{"compound": "uranium tetraboride", "space_group": "P4/mbm, no. 127", "method": "rev-vdW-DF2", "net magnetic moment [μB/atom]": 0.00}
{"compound": "Au1 Ge1 Te3 Tl1", "space_group": "P4/mcc, no. 124", "method": "r²SCAN", "net magnetic moment [μB/atom]": 0.00}
{"compound": "Ba6 Bi3 O2", "space_group": "I4/mmm, no. 139", "method": "r2SCAN+rVV10", "net magnetic moment [μB/atom]": 0.00}
{"compound": "Al1 N3 Si1 Sr1", "space_group": "P21, no. 4", "method": "r2SCAN+rVV10", "net magnetic moment [μB/atom]": 0.00}
{"compound": "Hg1 Se1 Te2 Zn2", "space_group": "Cmc21, no. 36", "method": "r2SCAN+rVV10", "net magnetic moment [μB/atom]": 0.00}
{"compound": "Cr1 Nb4 Ru3", "space_group": "P4/mmm, no. 123", "method": "r²SCAN", "net magnetic moment [μB/atom]": 0.07}
{"compound": "La4 P1 Zn5", "space_group": "P-3m1, no. 164", "method": "r²SCAN", "remark": "the magnetic order is undecided", "net magnetic moment [μB/atom]": 0.18}
{"compound": "Na2BeSe2", "space_group": "P-4m2", "method": "r²SCAN", "net magnetic moment [μB/atom]": 0.00}
{"compound": "Sr2CoIr2", "space_group": "Immm", "method": "r²SCAN", "net magnetic moment [μB/atom]": 0.00}
{"compound": "Co1 In2 La6 N1", "space_group": "P-1, no. 2", "method": "r²SCAN", "net magnetic moment [μB/atom]": 0.00}
{"compound": "Cs1 Fe1 Ir1 Sc4 Te2", "space_group": "P4/mmm, no. 123", "method": "r²SCAN", "net magnetic moment [μB/atom]": 0.10}
{"compound": "Cu2 F9 Ni1 Rb3", "space_group": "P-3m1, no. 164", "method": "r2SCAN+U", "net magnetic moment [μB/atom]": 0.00}
{"compound": "Co1 H2 O2", "space_group": "P-3m1, no. 164", "method": "rev-vdW-DF2", "net magnetic moment [μB/atom]": 0.60}
{"compound": "indium(II) sulfide", "space_group": "Fm-3m, no. 225", "method": "r2SCAN+rVV10", "net magnetic moment [μB/atom]": 0.00}
{"compound": "Fe1 O3 Sb1", "space_group": "R-3, no. 148", "method": "r2SCAN+U", "net magnetic moment [μB/atom]": 0.00}
{"compound": "Ti3V2P3", "space_group": "P63/mcm", "method": "r²SCAN", "net magnetic moment [μB/atom]": 0.00}
{"compound": "Pt1 Te4 V1", "space_group": "P-3m1, no. 164", "method": "BEEF-vdW", "net magnetic moment [μB/atom]": 0.26}
{"compound": "FePdSb", "space_group": "P4/nmm", "system": "spins up-up-down-down", "method": "HSE06", "net magnetic moment [μB/atom]": 0.00}
{"compound": "Nb4 S4 Ta1", "space_group": "R3m, no. 160", "method": "r²SCAN", "net magnetic moment [μB/atom]": 0.00}
{"compound": "Cr1 Mn1 Zr1", "space_group": "Imma, no. 74", "method": "r²SCAN", "net magnetic moment [μB/atom]": 0.01}
{"compound": "Rh1 Sc1 Se3", "space_group": "R3c, no. 161", "method": "r²SCAN", "net magnetic moment [μB/atom]": 0.00}
{"compound": "Cu1 Mg5 O6", "space_group": "C2, no. 5", "method": "r2SCAN+U", "net magnetic moment [μB/atom]": 0.00}
{"compound": "Ca3 Ga3 O12 Sn2", "space_group": "Ia-3d, no. 230", "method": "r²SCAN", "net magnetic moment [μB/atom]": 0.05}
{"compound": "F7 H2 K3 Mg3", "space_group": "P4/mmm, no. 123", "method": "HSE06", "net magnetic moment [μB/atom]": 0.00}
{"compound": "As1 Np2 Rh3", "space_group": "R-3m, no. 166", "method": "r²SCAN", "net magnetic moment [μB/atom]": 0.00}
{"compound": "CoNi4Be8", "space_group": "R-3m", "method": "r²SCAN", "remark": "the magnetic order is undecided", "net magnetic moment [μB/atom]": 0.00}
{"compound": "(11-20)-oriented Br1 Eu2 H3 surface", "space_group": "P-3m1, no. 164", "system": "slab thickness = 7.9 Å", "method": "HSE06", "net magnetic moment [μB/atom]": 2.33}
{"compound": "Ca1 I6 Th1", "space_group": "P-31c, no. 163", "method": "r2SCAN+rVV10", "net magnetic moment [μB/atom]": 0.00}
{"compound": "Cu2AsO4", "space_group": "P-1", "method": "r²SCAN", "net magnetic moment [μB/atom]": 0.00}
{"compound": "Cr1 Ir5", "space_group": "C2/m, no. 12", "method": "r²SCAN", "net magnetic moment [μB/atom]": 0.00}
{"compound": "CsCeCo2Cl8", "space_group": "R-3", "method": "r2SCAN+U+rVV10", "net magnetic moment [μB/atom]": 0.58}
{"compound": "Co5 Ti1", "space_group": "F-43m, no. 216", "method": "LDA", "net magnetic moment [μB/atom]": 0.96}